Formula; Symmetry; Functional; Conventional cell volume [Å³]; Number of atoms in the cell
ScAlCO; P3m1; r²SCAN+rVV10; 46.20; 4